Computed values

MACE-MPA-0 (machine-learned potential) gives TaRu2Ag in I-4m2, No. 119 a unit cell volume (8 atoms) of 123.4 Å³.

PET-OMat-S (machine-learned potential) gives Ru5Al3 in Cmmm, No. 65 (remark: not the ground state) a volume of the unit cell of 220.9 Å³ and a number of formula units Z of 2.